Computed values

Calculations on P$_{2}$SeS$_{4}$ (space group C2) with r²SCAN yield a unit cell volume (Z = 2) of 363.4 Å³ and a volume per atom of 25.96 Å³.
Calculations on Ti$_{2}$OsPt$_{3}$Zn$_{2}$ (space group R3m) with r²SCAN yield a unit cell volume (hexagonal axes) of 351.6 Å³, a number of atoms in the cell of 24 and a volume per atom of 14.65 Å³.
With HSE06, we obtain for Pd$_{2}$Ge$_{3}$ (space group P6$_{3}$/mmc) a unit cell volume of 174.9 Å³, a number of atoms in the cell of 10 and a volume per atom of 17.49 Å³.
With r²SCAN+D3(BJ), we obtain for Y2Ga2AlSb5 (space group R3m) a unit cell volume (hexagonal axes) of 996.9 Å³ and a number of atoms in the cell of 30.
With PBEsol, we obtain for Fe$_{6}$Co$_{3}$PdNi$_{2}$ (space group P4/mmm) a unit cell volume of 136.0 Å³ and a number of atoms in the cell of 12.
Calculations on Pb$_{2}$ZrHfSe$_{6}$ (space group Cm) with rSCAN yield a unit cell volume (20 atoms) of 640.1 Å³.
Calculations on AgNO$_{3}$ (space group R3c) with r²SCAN yield a unit cell volume (hexagonal axes, Z = 6) of 377.1 Å³.
With rev-vdW-DF2, we obtain for cubic diamond (C) a unit cell volume of 45.59 Å³ and a number of atoms in the cell of 8.